Computed values

At the r2SCAN+rVV10 level, Ti2(CN2)N2 (P-3m1) shows a volume of 13.4 Å3/atom.